| Compound | Symmetry | Method | Smallest same-spin direct gap from G0W0 on top of HSE06 [eV] | CBM exchange splitting (G0W0, HSE06 starting point) [eV] | QP energy gap Eg from HSE06-based G0W0 [eV] | Valence band edge spin splitting (HSE06+G0W0) [eV] |
|---|---|---|---|---|---|---|
| SrV₄O₈ (strontium vanadium oxide) | C2/m | G0W0@HSE06 | 2.30 | 0.37 | 2.28 | 2.82 |